Formula & Symmetry & Case & Functional & Remark & Result \\
\hline
HgAg2GeTe2S2 & C2 & Li_Hg defect, growth conditions most conducive to defect formation & r2SCAN+rVV10 with HSE06 band edges & - & formation energy at the VBM for charge state 0 0.89 eV; formation energy at the VBM for charge state -1 0.93 eV \\
hexagonal Y2O2S & P-3m1 & Mg_Y defect, growth conditions most conducive to defect formation & r2SCAN with HSE06 band edges & further charges may be stable & formation energy at the VBM for charge state 0 2.27 eV; formation energy at the VBM for charge state -1 2.78 eV \\
pre-perovskite TiPbO3 & I4/m & Pb_i defect, growth conditions most conducive to defect formation & r2SCAN with HSE06 band edges & further charges may be stable & formation energy at the VBM for charge state +2 -2.78 eV; formation energy at the VBM for charge state +1 -0.55 eV; formation energy at the VBM for charge state 0 2.15 eV \\
Cu3La3Sb4 & I-43d & V_Sb defect, growth conditions most conducive to defect formation & r2SCAN with HSE06 band edges & - & formation energy at the VBM for charge state -1 2.69 eV; formation energy at the VBM for charge state -2 3.69 eV \\
Al3YN4 & Cm & Mg_Al defect, Wyckoff position 2a at (0.75, 0, 0.41), chemical potentials most favourable to the defect & r2SCAN with HSE06 band edges & further charges may be stable & formation energy at the VBM for charge state +1 0.15 eV; formation energy at the VBM for charge state -1 1.97 eV \\
Mg2TeSe & P3m1 & Mn on Mg's site, site 1b at 1/3 2/3 0.46, in the growth that favours it most & r2SCAN+rVV10 with HSE06 band edges & - & formation energy at the VBM for charge state -1 3.38 eV \\
Zn3MgSe4 & I-42m & Zn_Se defect, growth conditions most conducive to defect formation & r2SCAN with HSE06 band edges & - & formation energy at the VBM for charge state +2 -0.13 eV; formation energy at the VBM for charge state +1 1.28 eV; formation energy at the VBM for charge state 0 2.89 eV; formation energy at the VBM for charge state -1 5.31 eV; formation energy at the VBM for charge state -2 8.37 eV \\
Sn2BeMgAs4 & I-4 & O_As defect, growth conditions most conducive to defect formation & r2SCAN+rVV10 with HSE06 band edges & - & formation energy at the VBM for charge state +1 2.93 eV; formation energy at the VBM for charge state 0 3.14 eV; formation energy at the VBM for charge state -1 3.60 eV \\
SnHfS3 & Pnma & N_S defect, growth environment most conducive to this defect, lattice site 4c (0.01, 0.25, 0.89) & r2SCAN+rVV10 with HSE06 band edges & - & formation energy at the VBM for charge state 0 1.53 eV; formation energy at the VBM for charge state -1 1.55 eV \\
UPbO₄ & Pbcm & Sm-on-Pb substitution, at the allowed chemical potentials that minimize its formation energy & r2SCAN with HSE06 band edges & further charges may be stable & formation energy at the VBM for charge state +1 -1.13 eV \\
BaW2TeO9 & P21 & F on O's site, site 2a at 0.01 0.14 0.7, in the growth that favours it most & r2SCAN with HSE06 band edges & - & formation energy at the VBM for charge state +1 -2.06 eV; formation energy at the VBM for charge state 0 1.50 eV; formation energy at the VBM for charge state -1 5.56 eV \\
ZrSiO4 & I41/amd & interstitial H, in the growth that favours it most & r2SCAN with HSE06 band edges & - & formation energy at the VBM for charge state +1 -1.88 eV; formation energy at the VBM for charge state -1 7.37 eV \\
GaInZn3O6 & R3m & V_O defect, Wyckoff position 3a at (0, 0, 0.35), chemical potentials most favourable to the defect & r2SCAN with HSE06 band edges & - & formation energy at the VBM for charge state +2 -3.23 eV \\
TaAlO4 & I41md & Al_Ta defect, growth conditions most conducive to defect formation & r2SCAN with HSE06 band edges & further charges may be stable & formation energy at the VBM for charge state -1 3.26 eV; formation energy at the VBM for charge state -2 4.97 eV \\
CuYSe2 & P2/m & V_Y defect, Wyckoff position 1a at (0, 0, 0), chemical potentials most favourable to the defect & r2SCAN with HSE06 band edges & - & formation energy at the VBM for charge state 0 2.73 eV; formation energy at the VBM for charge state -1 2.75 eV; formation energy at the VBM for charge state -2 2.98 eV; formation energy at the VBM for charge state -3 3.40 eV \\
chalcopyrite GaAgSe2 & I-42d & V_Ag defect, growth conditions most conducive to defect formation & r2SCAN+rVV10 with HSE06 band edges & - & formation energy at the VBM for charge state 0 0.64 eV; formation energy at the VBM for charge state -1 0.69 eV \\
TiBa2S4 & P21/m & Al_Ti defect, growth conditions most conducive to defect formation & r2SCAN+rVV10 with HSE06 band edges & - & formation energy at the VBM for charge state +1 0.08 eV; formation energy at the VBM for charge state 0 0.62 eV; formation energy at the VBM for charge state -1 1.77 eV \\
Sr2Zn2O2SeS & P3m1 & F on O's site, site 1c at 2/3 1/3 0.94, in the growth that favours it most & r2SCAN with HSE06 band edges & further charges may be stable & formation energy at the VBM for charge state +1 -1.21 eV; formation energy at the VBM for charge state -1 4.63 eV \\
Zn3P2S8 & P-4n2 & O_S defect, Wyckoff 8i, x = 0.03, y = 0.24, z = 0.37, growth conditions giving the defect its lowest formation energy & r2SCAN with HSE06 band edges & further charges may be stable & formation energy at the VBM for charge state 0 0.39 eV \\
SrCuTeF & P4/nmm & Te vacancy, in the growth that favours it most & r2SCAN with HSE06 band edges & further charges may be stable & formation energy at the VBM for charge state +2 1.76 eV; formation energy at the VBM for charge state +1 2.85 eV; formation energy at the VBM for charge state 0 2.45 eV; formation energy at the VBM for charge state -1 4.27 eV; formation energy at the VBM for charge state -2 6.24 eV \\
MoWS4 & P-3m1 & Nb_Mo defect, growth conditions most conducive to defect formation & r2SCAN+rVV10 with HSE06 band edges & - & formation energy at the VBM for charge state 0 0.27 eV; formation energy at the VBM for charge state -1 0.36 eV \\
T2-Al2MgC2 & - & H_i defect, growth conditions most conducive to defect formation & r2SCAN with HSE06 band edges & - & formation energy at the VBM for charge state +1 0.18 eV; formation energy at the VBM for charge state -1 3.83 eV \\
Be2CdSe3 & Fdd2 & Cd_i defect, growth conditions most conducive to defect formation & r2SCAN with HSE06 band edges & - & formation energy at the VBM for charge state +2 0.40 eV; formation energy at the VBM for charge state +1 2.13 eV; formation energy at the VBM for charge state 0 4.28 eV; formation energy at the VBM for charge state -1 7.23 eV; formation energy at the VBM for charge state -2 10.46 eV; formation energy at the VBM for charge state -3 14.49 eV \\
Cu2SiSeS2 & Imm2 & V_Se defect, growth conditions most conducive to defect formation & r2SCAN with HSE06 band edges & further charges may be stable & formation energy at the VBM for charge state -1 3.31 eV; formation energy at the VBM for charge state -2 3.63 eV \\
PbC12N4H10Br2 & P-1 & O on N's site, site 2i at 0.49 0.56 0.47, in equilibrium with the phases into which the crystal would decompose & r2SCAN+rVV10 with HSE06 band edges & further charges may be stable & formation energy at the VBM for charge state +1 1.12 eV; formation energy at the VBM for charge state 0 1.93 eV; formation energy at the VBM for charge state -1 5.15 eV \\
BaSb2Se4 & P21/c & V_Se defect, Wyck. 4e, frac. coords 0.23 0.16 0.57, defect's lowest-energy growth limit & r2SCAN+rVV10 with HSE06 band edges & further charges may be stable & formation energy at the VBM for charge state +2 -0.31 eV; formation energy at the VBM for charge state +1 0.28 eV; formation energy at the VBM for charge state 0 0.93 eV \\
ScCuSrS3 & Cmcm & Li_Sr defect, growth conditions most conducive to defect formation & r2SCAN with HSE06 band edges & - & formation energy at the VBM for charge state 0 1.04 eV; formation energy at the VBM for charge state -1 1.07 eV \\
TaSr2N3 & Cmc21 & Li_Sr defect, growth conditions most conducive to defect formation & r2SCAN with HSE06 band edges & further charges may be stable & formation energy at the VBM for charge state 0 2.40 eV; formation energy at the VBM for charge state -1 3.14 eV \\
Zn2MgO3 & Imm2 & Al_Zn defect, growth conditions most conducive to defect formation & r2SCAN with HSE06 band edges & further charges may be stable & formation energy at the VBM for charge state +1 -2.52 eV; formation energy at the VBM for charge state 0 0.62 eV \\
SrBi6O20P4 & P-1 & F_O defect, Wyckoff 2i, x = 0.32, y = 0.91, z = 0.9, growth conditions giving the defect its lowest formation energy & r2SCAN with HSE06 band edges & further charges may be stable & formation energy at the VBM for charge state +1 -2.42 eV; formation energy at the VBM for charge state 0 1.40 eV; formation energy at the VBM for charge state -1 5.15 eV \\
TiCu2Se3 & C2/m & Ti_Cu defect, Wyckoff 4i, x = 0.04, y = 0, z = 0.16, growth conditions giving the defect its lowest formation energy & r2SCAN with HSE06 band edges & further charges may be stable & formation energy at the VBM for charge state +3 0.26 eV; formation energy at the VBM for charge state +2 0.39 eV; formation energy at the VBM for charge state +1 0.62 eV; formation energy at the VBM for charge state 0 1.41 eV \\
LiH & Fm-3m & Pm_Li defect, growth conditions most conducive to defect formation & r2SCAN with HSE06 band edges & - & formation energy at the VBM for charge state +2 -2.55 eV; formation energy at the VBM for charge state +1 0.03 eV; formation energy at the VBM for charge state 0 3.35 eV; formation energy at the VBM for charge state -1 7.60 eV; formation energy at the VBM for charge state -2 12.22 eV \\